Formula & Symmetry & Theory & Result \\
\hline
S3 Sb1 V1 & Pnma & r2SCAN+rVV10 & sizes of spin moments (with spin-orbit coupling, V) 1.69 μB; net spin moment (with spin-orbit coupling) 2.00 μB per formula unit \\
Ba2 O6 Ta1 Yb1 & I4/m & r2SCAN & sizes of spin moments (with spin-orbit coupling, Yb) 0.86 μB; net spin moment (with spin-orbit coupling) 0.91 μB per formula unit \\